VLi6SbO8 [P2] by DFT-HSE06 → average distance between V and its 4 nearest neighbours 1.792 Å, average distance between Sb and its 4 nearest neighbours 1.952 Å